1. Bi2AlIn [Pccm]: r²SCAN+rVV10 unit cell volume 241.4 Å³, number of formula units Z 2
2. HfSb2 [I4/mcm]: r²SCAN+rVV10 volume of the conventional unit cell 283.0 Å³, number of atoms in the cell 12
3. CsCl-type RhGd: vdW-DF3-opt2 unit cell volume 40.36 Å³, number of formula units Z 1
4. CuAu-ordered InCuS2 [P-4m2]: LC-ωPBE cell volume 82.61 Å³, number of atoms in the cell 4
5. GaAs: revPBE+D3(BJ) unit cell volume (8 atoms) 180.6 Å³, volume per atom 22.57 Å³
6. zinc-blende MgSe [F-43m]: PBE+D4 unit cell volume (8 atoms) 213.2 Å³
7. Nb2V2CN3 [Imm2]: r2SCAN volume of the conventional unit cell 158.2 Å³, number of atoms in the cell 16
8. Zn6S5Se [R3]: MACE-MPA-0 (machine-learned potential) volume of the unit cell (hexagonal axes) 750.4 Å³, number of formula units Z 3
9. VMoNi14 [Imm2]: r2SCAN volume of the conventional unit cell 346.1 Å³, number of formula units Z 2, volume per atom 10.82 Å³
10. Pt2FeHf [P4/mmm]: r2SCAN conventional cell volume (Z = 1) 61.76 Å³
11. Cd2MgSeTe2 [P3m1]: PBEsol unit cell volume (12 atoms) 377.0 Å³
12. LiNb2O6H [P1]: r²SCAN+rVV10 unit cell volume (10 atoms) 106.1 Å³
13. AuCu3-type Ga3Lu: optB88-vdW unit cell volume (Z = 1) 74.74 Å³
14. Nb2BC [Amm2]: PBEsol volume of the unit cell 85.90 Å³, number of formula units Z 2
15. ZrTa2Co3B5 [P63/mmc]: PBE cell volume (22 atoms) 251.9 Å³
16. Li4Zn4AsP3 [P-43m]: PET-OMat-S (machine-learned potential) unit cell volume (12 atoms) 195.4 Å³
17. Pt7Fe2Mn5 [P4/mmm]: HSE06 (remark: not the ground state) unit cell volume (14 atoms) 211.7 Å³
18. Au4Ag3CdIn [P1]: r2SCAN unit cell volume 162.7 Å³, number of atoms in the cell 9
19. SrPo [Fm-3m]: PET-MAD-S 1.6 (machine-learned potential) unit cell volume 316.9 Å³, number of atoms in the cell 8
20. SnTiCa2O6 [Amm2]: MACE-MPA-0 (machine-learned potential) unit cell volume (Z = 2) 259.6 Å³
21. SnAu3 [Pmmn]: PET-OMAD-S (machine-learned potential) unit cell volume (Z = 2) 147.3 Å³, volume per atom 18.42 Å³
22. PdBa4 [C2/c]: r²SCAN+rVV10 cell volume V 1070 Å³, number of atoms in the cell 20
23. Cu4MgCaSr2Sb4 [C2/m]: PBEsol volume of the unit cell (24 atoms) 547.3 Å³
24. GaCuTeS [Cc]: r²SCANh volume of the unit cell 361.1 Å³, number of atoms in the cell 16